First-principles data

Compound	Symmetry	Theory	Result
intermetallic Y$_4$Ga$_3$Sn	No. 25	DFT-PBEsol	unit cell volume 192.3 Å³; number of atoms in the cell 8; volume per atom 24.04 Å³
AlB$_3$N$_4$	No. 25	rev-vdW-DF2	cell volume 82.92 Å³; number of atoms in the cell 8